Q: What does r²SCAN+U give for CuHPO4 (R-3, #148)?
A: The electrons per atom (filled shells, Cu 3d) is 9.2, the band centre from the valence band top (filled shells, Cu 3d) is -3.03 eV, the electrons per atom (filled shells, H 1s) is 0.4, the band centre from the valence band top (filled shells, H 1s) is -7.48 eV, the electrons per atom (filled shells, P 3p) is 1.1 and the band centre from the valence band top (filled shells, P 3p) is -5.41 eV.

Task: estimate the r2SCAN meta-GGA result for a random solid solution of SrTb1.5Sc0.5S4 (Pnma, #62).
Answer: mean nearest neighbour distances (Sc–S) 2.63 Å and mean nearest neighbour distances (Tb–S) 2.74 Å

Task: estimate the WC result for B2AsSb (P-4m2, #115).
Answer: calculated band gap 0.8 eV

Task: estimate the MS2 result for HfGe (Fm-3m).
Answer: formation energy -0.6 eV/atom

Q: What does r2SCAN meta-GGA give for a CrTa12O33(110) slab (C2, #5) (NSP calculation)?
A: The surface energy is 1.1 J/m2.

Task: estimate the r²SCAN+rVV10 result for Ag2SnTe3 (Cmc2_1, #36) (absolute temperature 300 K).
Answer: lattice thermal conductivity within one 100 nm grain (a) 0.48 W/(m K), lattice thermal conductivity within one 100 nm grain (b) 0.44 W/(m K) and lattice thermal conductivity within one 100 nm grain (c) 0.53 W/(m K)

Q: What does HSE06 hybrid DFT give for KErSnI6 (P312) (remark: 4f levels left out)?
A: The calculated least direct gap is 3.63 eV, the calculated band gap with spin-orbit coupling is 3.35 eV and the calculated least direct gap with spin-orbit coupling is 3.35 eV.

Task: estimate the DFT (PBEsol) result for RbSrMgIn (F-43m).
Answer: lowest optical phonon at the zone centre (negative if imaginary) 46.60 cm⁻¹